Simulation summary

1. monoclinic Ga<sub>2</sub>O<sub>3</sub>, complex of Ga-site Al and O-site N (Al<sub>Ga</sub>–N<sub>O</sub>): PBE0 (remark: Al_Ga–N_O(+3) has rearranged away from the named sites) binding energy (positive if they attract) (Al_Ga(0) + N_O(+3) → Al_Ga–N_O(+3)) -0.07 eV
2. diamond cubic Si, complex of a substitutional S dopant and Ni at an interstitial site (S<sub>Si</sub>–Ni<sub>i</sub>): HSE06 hybrid DFT (remark: S_Si–Ni_i(-1) has rearranged away from the named sites) binding energy (positive if they attract) (S_Si(0) + Ni_i(0) + e⁻ → S_Si–Ni_i(-1)) 0.72 eV
3. o-HfO<sub>2</sub> (space group Pca2<sub>1</sub>), complex of Hf-site Si and a native O interstitial (Si<sub>Hf</sub>–O<sub>i</sub>): r2SCAN meta-GGA (remark: the host may rearrange around O_i(+2)) binding energy (positive if they attract) (Si_Hf(0) + O_i(+2) → Si_Hf–O_i(+2)) 1.31 eV
4. alpha-Al2O3 (space group R-3c), Mg on Al's site next to Y on Al's site: PBE0 binding energy (positive if they attract) (Mg_Al(+1) + Y_Al(+1) → Mg_Al–Y_Al(+2)) 0.23 eV, binding energy (positive if they attract) (Mg_Al(0) + Y_Al(+1) → Mg_Al–Y_Al(+1)) 0.41 eV, binding energy (positive if they attract) (Mg_Al(0) + Y_Al(0) → Mg_Al–Y_Al(0)) 0.42 eV, binding energy (positive if they attract) (Mg_Al(-1) + Y_Al(0) → Mg_Al–Y_Al(-1)) 0.02 eV